{"compound": "NbNiPd6", "space_group": "Fmmm", "method": "DFT-r2SCAN", "convex hull distance ΔE_hull [meV per atom]": 70, "cohesive energy E_c [eV/atom]": 4.69, "density of states at the Fermi level [per eV per atom]": 0.45, "unrenormalised electronic heat capacity coefficient [mJ/(mol K²)]": 8.40, "ρ [g cm⁻³]": 11.22}
{"compound": "HgNp2Cl7", "space_group": "#65", "method": "r2SCAN+rVV10", "convex hull distance ΔE_hull [meV per atom]": 189, "cohesive energy E_c [eV/atom]": 3.96, "density of states at the Fermi level [per eV per atom]": 0.52, "unrenormalised electronic heat capacity coefficient [mJ/(mol K²)]": 12.2, "ρ [g cm⁻³]": 4.89, "energy of formation including the spin-orbit interaction [eV/atom]": -1.940}
{"compound": "CrNi5As", "space_group": "P4/mmm", "method": "DFT-r2SCAN", "convex hull distance ΔE_hull [meV per atom]": 82, "cohesive energy E_c [eV/atom]": 4.29, "density of states at the Fermi level [per eV per atom]": 0.97, "unrenormalised electronic heat capacity coefficient [mJ/(mol K²)]": 15.96, "ρ [g cm⁻³]": 8.33}
{"compound": "Sc2Pt2Ga3Ge", "space_group": "#8", "method": "DFT-r2SCAN", "convex hull distance ΔE_hull [meV per atom]": 14, "cohesive energy E_c [eV/atom]": 4.89, "density of states at the Fermi level [per eV per atom]": 0.24, "unrenormalised electronic heat capacity coefficient [mJ/(mol K²)]": 4.48, "ρ [g cm⁻³]": 9.40, "energy of formation including the spin-orbit interaction [eV/atom]": -0.909}
{"compound": "Fe2Co8Ni", "space_group": "#12", "method": "DFT-r2SCAN", "convex hull distance ΔE_hull [meV per atom]": 93, "cohesive energy E_c [eV/atom]": 4.70, "density of states at the Fermi level [per eV per atom]": 0.65, "unrenormalised electronic heat capacity coefficient [mJ/(mol K²)]": 16.8, "ρ [g cm⁻³]": 8.82}
{"compound": "Na2MgCrH6", "space_group": "P4/mmm", "method": "DFT-r2SCAN", "convex hull distance ΔE_hull [meV per atom]": 38, "cohesive energy E_c [eV/atom]": 2.35, "density of states at the Fermi level [per eV per atom]": 0.07, "unrenormalised electronic heat capacity coefficient [mJ/(mol K²)]": 1.6, "ρ [g cm⁻³]": 2.01}
{"compound": "Sr2MgRuO6", "space_group": "#148", "method": "DFT-r2SCAN", "convex hull distance ΔE_hull [meV per atom]": 0.0, "cohesive energy E_c [eV/atom]": 5.24, "density of states at the Fermi level [per eV per atom]": 0.37, "unrenormalised electronic heat capacity coefficient [mJ/(mol K²)]": 8.7, "ρ [g cm⁻³]": 5.44}
{"compound": "Rb2Cr2TiTe6", "space_group": "C2/m", "method": "r2SCAN+rVV10", "convex hull distance ΔE_hull [meV per atom]": 18, "cohesive energy E_c [eV/atom]": 3.44, "density of states at the Fermi level [per eV per atom]": 0.07, "unrenormalised electronic heat capacity coefficient [mJ/(mol K²)]": 1.9, "ρ [g cm⁻³]": 5.07, "energy of formation including the spin-orbit interaction [eV/atom]": -0.795}
{"compound": "Ba3Pt4In2Ga2", "space_group": "P-3m1", "method": "DFT-r2SCAN", "convex hull distance ΔE_hull [meV per atom]": 116, "cohesive energy E_c [eV/atom]": 4.33, "density of states at the Fermi level [per eV per atom]": 0.53, "unrenormalised electronic heat capacity coefficient [mJ/(mol K²)]": 13.8, "ρ [g cm⁻³]": 8.79, "energy of formation including the spin-orbit interaction [eV/atom]": -0.727}
{"compound": "MnPt9Cu2", "space_group": "P4/mmm", "method": "DFT-r2SCAN", "convex hull distance ΔE_hull [meV per atom]": 3, "cohesive energy E_c [eV/atom]": 5.44, "density of states at the Fermi level [per eV per atom]": 0.82, "unrenormalised electronic heat capacity coefficient [mJ/(mol K²)]": 23.0, "ρ [g cm⁻³]": 18.36, "energy of formation including the spin-orbit interaction [eV/atom]": -0.244}
{"compound": "Fe2Pd5Zn", "space_group": "#55", "method": "DFT-r2SCAN", "convex hull distance ΔE_hull [meV per atom]": 3, "cohesive energy E_c [eV/atom]": 4.18, "density of states at the Fermi level [per eV per atom]": 0.39, "unrenormalised electronic heat capacity coefficient [mJ/(mol K²)]": 7.36, "ρ [g cm⁻³]": 10.39}
{"compound": "Ca2Ni3CuSi4", "space_group": "P-4m2", "method": "DFT-r2SCAN", "convex hull distance ΔE_hull [meV per atom]": 29, "cohesive energy E_c [eV/atom]": 4.64, "density of states at the Fermi level [per eV per atom]": 0.46, "unrenormalised electronic heat capacity coefficient [mJ/(mol K²)]": 10.8, "ρ [g cm⁻³]": 4.74}
{"compound": "La2MgZn4Si3", "space_group": "#115", "method": "DFT-r2SCAN", "convex hull distance ΔE_hull [meV per atom]": 66, "cohesive energy E_c [eV/atom]": 3.40, "density of states at the Fermi level [per eV per atom]": 0.21, "unrenormalised electronic heat capacity coefficient [mJ/(mol K²)]": 5.0, "ρ [g cm⁻³]": 5.60}
{"compound": "CsAg2TcBr8", "space_group": "#2", "method": "r2SCAN+rVV10", "convex hull distance ΔE_hull [meV per atom]": 53, "cohesive energy E_c [eV/atom]": 2.87, "density of states at the Fermi level [per eV per atom]": 0.32, "unrenormalised electronic heat capacity coefficient [mJ/(mol K²)]": 9.2, "ρ [g cm⁻³]": 4.78}
{"compound": "AcRu2B2", "space_group": "#70", "method": "DFT-r2SCAN", "convex hull distance ΔE_hull [meV per atom]": 0.0, "cohesive energy E_c [eV/atom]": 6.22, "density of states at the Fermi level [per eV per atom]": 0.42, "unrenormalised electronic heat capacity coefficient [mJ/(mol K²)]": 4.95, "ρ [g cm⁻³]": 9.52, "energy of formation including the spin-orbit interaction [eV/atom]": -0.528}
{"compound": "YAgPb", "space_group": "P-62m", "method": "DFT-r2SCAN", "convex hull distance ΔE_hull [meV per atom]": 20, "cohesive energy E_c [eV/atom]": 3.77, "density of states at the Fermi level [per eV per atom]": 0.13, "unrenormalised electronic heat capacity coefficient [mJ/(mol K²)]": 0.93, "ρ [g cm⁻³]": 9.09, "energy of formation including the spin-orbit interaction [eV/atom]": -0.515}